V3PN [Cmcm]
functional: r²SCAN
net moment: 0.00 μB/formula unit

triclinic Cd1 Ge2 O5 [P-1, triclinic]
functional: r²SCAN
net moment: 0.00 μB/formula unit

monoclinic cesium tin sulfide (Cs2SnS2) [C2/m, monoclinic]
functional: r²SCAN
net moment: 0.00 μB/formula unit

tetragonal Cu1 La1 O1 Te1 [P4/nmm, tetragonal]
functional: r2SCAN+rVV10
net moment: 0.00 μB/formula unit

CaCu3Ge4O12 [Im-3]
functional: r2SCAN+U
net moment: 3.0 μB/formula unit

cubic Pd-In compound PdIn2 [Fm-3m, cubic]
functional: r²SCAN
net moment: 0.00 μB/formula unit

triclinic palladium titanium tin oxide (PdTi15Sn4O40) [P-1, triclinic]
functional: r2SCANh
net moment: 0.00 μB/formula unit

Heusler Ni2HfAl [Fm-3m]
functional: revPBE+D3
net moment: 0.00 μB/formula unit

trigonal lithium manganese iridium oxide (LiMnIrO6) [P-31c, trigonal]
functional: v2-sregTM
remark: doubtful; another spin order may be lower
net moment: 1.00 μB/formula unit

rhombohedral lutetium plutonium selenide (LuPuSe2) [R-3m, rhombohedral]
functional: r²SCAN
net moment: 5.89 μB/formula unit

trigonal zirconium thallium lead phosphide (Zr2TlPbP) [P3m1, trigonal]
functional: r2SCAN+rVV10
net moment: 0.00 μB/formula unit

Mn3Re3Cd2Ge4 [Cmmm]
functional: HSE
remark: another spin order may be lower
net moment: 11.14 μB/formula unit

CaRuNiO6 [P312]
functional: SCAN+rVV10
remark: another spin order may be lower
net moment: 2.00 μB/formula unit

stannite Cu2ZnSiS4
functional: r²SCAN
net moment: 0.00 μB/formula unit

monoclinic cesium ruthenium oxide (Cs4RuO4) [C2/m, monoclinic]
functional: HISS
remark: other calculations of this phase find no net moment
net moment: 2.00 μB/formula unit

monoclinic Cu22 O1 Te16 [Cm, monoclinic]
functional: r²SCAN
net moment: 0.00 μB/formula unit

cubic chromium cobalt tin boride (CrCo20Sn2B6) [Fm-3m, cubic]
functional: r²SCAN
net moment: 19.19 μB/formula unit

tetragonal Y-Ir-Pb compound Y5Ir2Pb [I4/mcm, tetragonal]
functional: r²SCAN
net moment: 0.00 μB/formula unit

Nb2BS MAX phase
functional: r²SCAN
net moment: 0.00 μB/formula unit

tetragonal cesium iridium fluoride (CsIrF4) [P4/mbm, tetragonal]
functional: r2SCAN+rVV10
net moment: 0.00 μB/formula unit

trigonal cobalt silicide (Co2Si3) [P-3m1, trigonal]
functional: r²SCAN
net moment: 0.00 μB/formula unit

monoclinic sodium titanium oxide (Na2Ti6O13) [C2/m, monoclinic]
functional: r²SCAN
net moment: 0.00 μB/formula unit

trigonal calcium copper zinc phosphide (CaCuZnP2) [P3m1, trigonal]
functional: r²SCAN
net moment: 0.00 μB/formula unit

tetragonal manganese indium germanide (Mn2InGe) [P4/mmm, tetragonal]
functional: DFT-LDA
remark: another spin order may be lower
net moment: 3.62 μB/formula unit

monoclinic Ti-Mo-Al compound Ti4MoAl4 [P2/m, monoclinic]
functional: r²SCAN
net moment: 0.00 μB/formula unit

Zn2VO4 [Imma]
functional: r2SCAN+U
net moment: 0.00 μB/formula unit

monoclinic nickel vanadium oxide (NiV2O6) [C2/m, monoclinic]
functional: r2SCAN+U+rVV10
net moment: 0.00 μB/formula unit

HfZrVTe6 [Cm]
functional: BEEF-vdW
remark: another spin order may be lower
net moment: 1.68 μB/formula unit

monoclinic Co-Rh-Pt compound Co2Rh4Pt3 [C2/m, monoclinic]
functional: r²SCAN
net moment: 7.53 μB/formula unit

trigonal strontium osmium iron oxide (SrOsFeO6) [P-31m, trigonal]
functional: r²SCAN
remark: not the ground state
net moment: 2.86 μB/formula unit

trigonal osmium selenide (OsSe6) [P-3, trigonal]
functional: r2SCAN+rVV10
net moment: 0.00 μB/formula unit

monoclinic NiWO4
functional: r2SCAN+U
net moment: 0.00 μB/formula unit